Simulation summary

* sphalerite (ZnS): PBE unit cell volume 161.4 Å³, number of formula units Z 4
* CaMgO2 [P4/nmm]: rigid-ion Morse (force field) unit cell volume 104.4 Å³, number of atoms in the cell 8
* NaAg(CN)2 [C2/c]: r2SCAN unit cell volume 411.4 Å³, number of formula units Z 4
* Ti3Ir5 [Cmmm]: r2SCAN unit cell volume (16 atoms) 233.9 Å³, volume per atom 14.62 Å³
* Fe3Co2Ni [P2/m]: PBE unit cell volume (Z = 2) 137.8 Å³
* TiZr3 [Pmm2]: PET-OMAD-S (machine-learned potential) unit cell volume 84.24 Å³, number of formula units Z 1
* YIr2Si2 [P4/nmm]: r2SCAN unit cell volume 166.2 Å³, number of formula units Z 2, volume per atom 16.62 Å³
* PbSnSTe [C2/m]: PET-MAD-S 1.6 (machine-learned potential) unit cell volume (16 atoms) 474.3 Å³, volume per atom 29.64 Å³
* CsRb3Te2 [P-4m2]: r2SCAN unit cell volume (6 atoms) 325.2 Å³
* Li3Bi [P63/mmc]: RPBE+D3 unit cell volume (Z = 2) 163.1 Å³
* BaFe2Ga2O7 [C2/c]: PBE+U unit cell volume (Z = 4) 763.2 Å³, volume per atom 15.90 Å³
* MgFeCrO4 [Imma]: r²SCAN+U unit cell volume 296.8 Å³, number of atoms in the cell 28
* ZrNbO4 [C2/m]: PBEsol unit cell volume (24 atoms) 316.7 Å³
* Y2Pt3PdGa2 [P3m1]: HSE06 unit cell volume 149.5 Å³, number of formula units Z 1
* Cs2Te [P6_3/mmc]: LDA unit cell volume 257.1 Å³, number of formula units Z 2, volume per atom 42.84 Å³
* PbHfO3 [C2/m]: vdW-DF3-opt1 unit cell volume 301.4 Å³, number of atoms in the cell 20
* In4SbP3 [P-43m]: PET-OMAD-S (machine-learned potential) unit cell volume 220.0 Å³, number of atoms in the cell 8
* In2AlP2As [P-3m1]: PET-MAD-S 1.6 (machine-learned potential) unit cell volume (Z = 1) 118.8 Å³
* CoNb2O6 [P4_2/mnm]: r²SCAN+rVV10 unit cell volume 203.4 Å³, number of formula units Z 2
* ZnSe [Pmmn]: Stillinger-Weber (force field) unit cell volume 322.4 Å³, number of atoms in the cell 12, volume per atom 26.87 Å³
* AlB2-type VB2: PBE0 unit cell volume (3 atoms) 22.80 Å³
* LiPZr2O6 [P4/mmm]: MACE-MPA-0 (machine-learned potential) unit cell volume (10 atoms) 139.9 Å³
* MgLa2VO6 [R-3]: PET-OMat-S (machine-learned potential) unit cell volume (hexagonal axes) 368.6 Å³, number of formula units Z 3, volume per atom 12.29 Å³
* Al2SnS4 [P4/n]: r²SCAN+rVV10 unit cell volume 317.2 Å³, number of formula units Z 2